Within an NMR calculation (GIPAW in r2SCAN-L, calibrated on measured shifts), T2-MgAl2C2 is found to have an average ¹³C NMR chemical shift of 46.4 ppm.
Within DFT (r2SCAN), Ti3IrAl2N (space group Fd-3m) is found to have a real dielectric function ε_1(633 nm) of -2.9 and an absorptive part ε_2 of the complex permittivity for 633 nm light of 17.
Within DFT (r2SCAN), YThCo2 (space group I41md) is found to have a maximum spin polarization of the current over all directions of 2 %, a max. AM spin splitting of 0.49 eV, an avg. altermagnetic splitting ΔE_avg of 0.085 eV and an energy gain of the most stable altermagnetic configuration over the lowest non-altermagnetic one of 14.0 meV per magnetic atom.
Al3BN4 (space group P-43m) (at 4.5 GPa) was studied in DFT (PBEsol), where its wavenumber of the lowest-lying optical phonon at the Brillouin zone centre (negative if imaginary) equals 331.8 1/cm, its average high-frequency dielectric constant equals 4.861, its n_∞ (orientational average) equals 2.205 and its double refraction (n_e − n_o) equals 0.000.
Within SevenNet-0 (machine-learned potential), FeIr7 (space group Fm-3m) is found to have a formation energy from the elements of 0.01 eV/atom.
Within r2SCAN with HSE06 band edges, the Ca vacancy (V_Ca) in Ca6SnO8 (space group Fm-3m) (in the growth that favours it most) (remark: further charges may be stable) is found to have a formation energy at the VBM for charge state -2 of 6.76 eV.
Within DFT (r2SCAN), monoclinic RuP4 is found to have an ε_s of 19.7.
MgZn2-type CrBe2 was studied in DFT (r2SCAN), where its EFG tensor eigenvalue V_zz for Cr equals -0.40 ×10²¹ V/m², its asymmetry parameter η of the Cr EFG tensor equals 0.00, its modulus of the chromium nuclear quadrupole coupling e²Qq/h equals 1.44 MHz and its highest-frequency Cr NQR line equals 0.720 MHz.
Within DFT-LDA, NbRhGe (space group F-43m) (+0.5% uniaxial strain along [110]) is found to have a calculated bandgap energy of 0.57 eV.
a (1 0 1)-oriented Zr4NiBi2 surface (space group I4/mcm) (4.6 Å film) was studied in DFT (r2SCAN), where its surface energy σ equals 1.25 J/m2.
Within DFT (r2SCAN), SrNi3 (space group R-3m) is found to have a formation energy from the elements of 0.00 eV/atom.
LaFeRuP2 (space group I-4m2) was studied in DFT (r2SCAN), where its elastic shear modulus equals 63.1 GPa, its Young's modulus E equals 157 GPa, its ν equals 0.25, its crystallographic density D_x equals 7.00 g/cm3, its K equals 90.1 GPa and its universal anisotropy index A^U equals 1.4.
Within DFT (r2SCAN), Sr2PdPtGa4 (space group Amm2) is found to have an elastic shear modulus of 27.0 GPa, a Young's modulus E of 70.5 GPa, a ν of 0.31, a crystallographic density D_x of 7.21 g/cm3, a K of 57.7 GPa and a universal anisotropy index A^U of 0.98.
Within DFT (r2SCAN), K3YPu2O9 (space group P-3m1) is found to have a ΔE_hull of 44 meV/atom, a cohesion energy of 5.31 eV/atom, a crystallographic density D_x of 6.00 g/cm3 and a spin-orbit-corrected formation energy per atom of -2.794 eV/atom.
Within DFT (PBEsol), Cu2CdO4 (space group I41/a) is found to have a formation energy from the elements of -0.76 eV/atom.
4H-AlN was studied in DFT (r2SCAN) (remark: signs depend on the cell's orientation), where its electronic contribution to the Pockels coefficient r33 equals -0.46 pm/V, its electronic contribution to the Pockels coefficient r13 equals -0.02 pm/V and its electronic contribution to the Pockels coefficient r51 equals -0.02 pm/V.
MnVO4 (space group Imma) (at 600 K) was studied in r2SCAN+U, where its median v_g (heat carriers, highest-κ direction) equals 3.2 km/s and its median relaxation time of heat-carrying phonons along the highest-κ direction equals 1.8 ps.
Within r2SCAN+rVV10, NaAgPb2Cl6 (space group R3) is found to have an in-plane (ab) electron effective mass of 1.6 m_0 and an electron effective mass along [001] of 2.6 m_0.
Within DFT (r2SCAN), KLiMg2Bi2 (space group P4mm) is found to have a crystallographic density D_x of 4.485 g/cm3, a mean nearest-neighbour (NN) spacing of 3.086 Å, a lattice parameter a of 4.683 Å, a lattice parameter c of 8.655 Å and a ⟨d⟩ from the Li site to its 9 NNs of 3.340 Å.
CsCuBr3 (space group C2221) was studied in r2SCAN+rVV10, where its incompressibility equals 18 GPa.
La4Sb3 (space group I-43d) was studied in r2SCAN+rVV10, where its ε_2 at 3 eV excluding the intraband (Drude) term equals 10 and its ε_2 at 5 eV excluding the intraband (Drude) term equals 9.1.
Within MACE-MPA-0+D3(BJ) (machine-learned potential), Ga2BP3 (space group Imm2) (remark: without LO-TO splitting) is found to have a highest phonon wavenumber at q = 0 (without LO–TO splitting) of 527 1/cm.
K2AuBr2Cl2 (space group Cmmm) was studied in HISS+SOC, where its wavenumber of the lowest-lying optical phonon at the Brillouin zone centre (negative if imaginary) equals 44.95 1/cm.
Within DFT (r2SCAN), Sc2NiSe (space group Cmcm) is found to have an atomic volume of 18.6 Å³ per atom.